Simulation summary

formula & space group & method & result \\
\hline
AuNaO & P4/mmm, tetragonal & WC & unit cell volume (Z = 1) 45.80 Å³ \\
Bi$_6$Cu$_3$IS$_{10}$ & Pnma, orthorhombic & optB88-vdW & unit cell volume 1950 Å³; number of atoms in the cell 80; volume per atom 24.37 Å³ \\
FeRu$_2$V & Fm$\bar{3}$m, cubic & r2SCAN meta-GGA & unit cell volume 212.2 Å³; number of formula units Z 4 \\
K2Na2TeS & P4mm & r²SCAN+rVV10 & unit cell volume 178.2 Å³; number of atoms in the cell 6; volume per atom 29.70 Å³ \\
HfPtS$_4$ & C2/m, monoclinic & r²SCAN+rVV10 & unit cell volume 251.2 Å³; number of formula units Z 2 \\
Ge$_3$MoSiTi & C2, monoclinic & HSE06 hybrid DFT & unit cell volume (12 atoms) 178.8 Å³ \\
rosiaite-type nickel antimonate & P$\bar{3}$1m, trigonal & DFT-LDA & unit cell volume (9 atoms) 99.49 Å³ \\
cubic boron antimonide & - & r2SCAN meta-GGA & unit cell volume (Z = 4) 144.6 Å³ \\
cubic double perovskite cesium silver indium bromide & - & r²SCAN+D3(BJ)+SOC & unit cell volume (Z = 4) 1328 Å³; volume per atom 33.19 Å³ \\
wurtzite lithium fluoride & P6$_3$mc, hexagonal & DFT (PBEsol) & unit cell volume 39.90 Å³; number of atoms in the cell 4 \\
Cl$_3$CsSc & P6$_3$/mmc, hexagonal & r2SCAN meta-GGA & unit cell volume 290.2 Å³; number of atoms in the cell 10; volume per atom 29.02 Å³ \\
Al$_4$NiSc & Cmcm, orthorhombic & r2SCAN meta-GGA & unit cell volume (Z = 4) 384.2 Å³ \\